DFT results

Crystal; Symmetry; Method; Remark; Result
ReMoS3Te; #156; LDA; -; unit cell volume (6 atoms) 108.9 Å³
ordered Sn0.125Ge0.125Si0.75; #111; PBEsol; -; unit cell volume (8 atoms) 175.4 Å³
lanthanum titanium scandium oxide La2TiScO6; #123; MACE-MPA-0 (machine-learned potential); -; cell volume V (Z = 1) 128.7 Å³
Li2PbTcCl8; P-1; r2SCAN+rVV10; -; "unit-cell volume 290.0 Å³; number of atoms in the cell 12"
TeSe2; #92; PBE0-1/3; -; "unit cell volume (12 atoms) 376.2 Å³; volume per atom 31.35 Å³"
CoAuIn2Al2; R-3m; PBE; -; unit-cell volume (hexagonal axes, 18 atoms) 360.4 Å³
In2AlPAs2; #44; PBEsol; -; "unit cell volume 304.2 Å³; number of atoms in the cell 12"
Co2FeCd; Fm-3m; PBE; -; "cell volume V 212.4 Å³; number of formula units Z 4"
ScCoTeSe; #156; PBEsol; -; "cell volume V (Z = 1) 75.43 Å³; volume per atom 18.86 Å³"
magnesium cadmium mercury sulfide MgCdHgS3; #8; r2SCAN; -; volume of the unit cell (12 atoms) 295.4 Å³
molybdenum rhenium sulfide Mo3ReS8; #44; LDA; -; "volume of the conventional unit cell (Z = 2) 401.3 Å³; volume per atom 16.72 Å³"
Au-In-Ga compound Au3In2Ga2; #12; r2SCAN; -; "conventional cell volume 291.5 Å³; number of formula units Z 2"
Y4CN; #74; MACE-MPA-0 (machine-learned potential); -; "cell volume 518.9 Å³; number of atoms in the cell 24"
cobalt nickel silicide CoNi3Si8; #65; PET-OMat-S (machine-learned potential); -; unit cell volume (24 atoms) 314.5 Å³
zinc nickel oxide ZnNi2O4; #63; PET-OMat-S (machine-learned potential); not the ground state; cell volume V (Z = 4) 264.4 Å³
AlB2-type HfB2; #191; SCAN; -; "cell volume (Z = 1) 29.34 Å³; volume per atom 9.778 Å³"
yttrium niobium selenide YNbSe4; #88; HSE06; -; cell volume (24 atoms) 628.9 Å³
La3Ge5; Cmcm; r2SCAN; -; "volume of the unit cell 766.1 Å³; number of atoms in the cell 32"
ZrNbB4; P6/mmm; r2SCAN; -; "unit-cell volume (6 atoms) 58.32 Å³; volume per atom 9.720 Å³"
Be3ZnS2Se2; #160; r2SCAN; -; unit cell volume (hexagonal axes, Z = 3) 411.0 Å³
ideal beta-cristobalite GeO2; -; LDA; -; conventional cell volume (24 atoms) 491.7 Å³
C22H46N6S2; #2; r2SCAN+rVV10; -; "volume of the unit cell 610.3 Å³; number of atoms in the cell 76"
copper manganese oxide Cu3Mn3O8; #44; r2SCAN+U; -; "cell volume V 290.9 Å³; number of formula units Z 2"
potassium gold selenide KAuSe; #63; PET-MAD-S 1.6 (machine-learned potential); -; "unit-cell volume 364.9 Å³; number of atoms in the cell 12; volume per atom 30.41 Å³"